Simulation summary

## BiPtSe (space group P213, #198)
PBEsol results
unit cell volume (Z = 4): 267.7 Å³

## Au2CuSn3 (space group C2/m, #12)
MACE-MPA-0 (machine-learned potential) results
unit cell volume: 536.6 Å³
number of formula units Z: 4

## Al (space group Fm-3m)
PBEsol results
unit cell volume (4 atoms): 64.62 Å³

## Tl3AsTe3 (space group R3m, #160)
r2SCAN results
unit cell volume (hexagonal axes, 21 atoms): 738.8 Å³

## PdRh2Zn (space group I-4m2, #119)
SCAN+rVV10 results
unit cell volume (Z = 2): 108.9 Å³
volume per atom: 13.61 Å³

## rhodochrosite (MnCO3) (space group R-3c)
LDA results
unit cell volume (hexagonal axes, 30 atoms): 284.4 Å³

## K2S3 (space group Cmc21)
r2SCAN results
unit cell volume (20 atoms): 545.1 Å³

## La2RhNiB2N2 (space group P-4m2, #115)
BLYP results
unit cell volume: 113.8 Å³
number of formula units Z: 1